Simulation summary

crystal, symmetry, theory, result
cubic BaInBi4, "F-43m, no. 216", r2SCAN+rVV10, distance between nearest bismuth atoms 3.28 Å; closest In–Bi contact distance 3.89 Å; closest Ba–Bi contact distance 3.90 Å
orthorhombic Ir6Ga5Al, "Immm, no. 71", r2SCAN, closest Ir–Ga contact distance 2.60 Å; closest Ir–Al contact distance 2.61 Å
rhombohedral AgSb2TeS3, "R-3m, no. 166", r2SCAN+rVV10, closest Ag–S contact distance 2.45 Å; closest Sb–S contact distance 2.69 Å; closest Ag–Te contact distance 2.96 Å
LaNiCuAl, R3m, r2SCAN, closest Ni–Al contact distance 2.46 Å; closest Cu–Al contact distance 2.51 Å; closest La–Ni contact distance 2.81 Å
C34H8Cu4F20, P-1, r2SCAN+rVV10, closest C–H contact distance 1.08 Å; closest C–F contact distance 1.33 Å; distance between nearest carbon atoms 1.37 Å; closest Cu–C contact distance 1.98 Å
Sc4CoNi2Pt, R-3m, r2SCAN, closest Sc–Ni contact distance 2.70 Å; closest Sc–Co contact distance 2.71 Å; closest Sc–Pt contact distance 2.78 Å
HfPd5Pt6, P2/m, r2SCAN, closest Hf–Pd contact distance 2.76 Å; distance between nearest palladium atoms 2.76 Å; distance between nearest platinum atoms 2.77 Å
rhombohedral YHfP2, "R-3m, no. 166", r2SCAN, closest Hf–P contact distance 2.65 Å; closest Y–P contact distance 2.79 Å
tetragonal Ni3Pt2Au, "P4/mmm, no. 123", r2SCAN, closest Ni–Pt contact distance 2.60 Å; closest Ni–Au contact distance 2.70 Å
cubic MgZnSi, "F-43m, no. 216", r2SCAN, closest Mg–Si contact distance 2.62 Å; closest Zn–Si contact distance 2.62 Å
Ra6Te5S, C2/m, r2SCAN+rVV10, closest Ra–S contact distance 3.41 Å; closest Ra–Te contact distance 3.54 Å
tetragonal Ti4TaAl3, "P4/mmm, no. 123", r2SCAN, closest Ti–Al contact distance 2.82 Å; closest Ti–Ta contact distance 2.85 Å
tetragonal Sc2ZrCu3, "P4/mmm, no. 123", r2SCAN, closest Sc–Cu contact distance 2.79 Å; closest Zr–Cu contact distance 2.84 Å
Ag6GaAl, P4/mmm, r2SCAN, distance between nearest silver atoms 2.85 Å; closest Ag–Al contact distance 2.85 Å; closest Ag–Ga contact distance 2.85 Å
monoclinic Ga2TeS2, "Cc, no. 9", r2SCAN+rVV10, closest Ga–S contact distance 2.21 Å; closest Ga–Te contact distance 2.60 Å
cubic Cs2RbHgF6, "Fm-3m, no. 225", r2SCAN, closest Hg–F contact distance 2.17 Å; closest Rb–F contact distance 2.61 Å; closest Cs–F contact distance 3.39 Å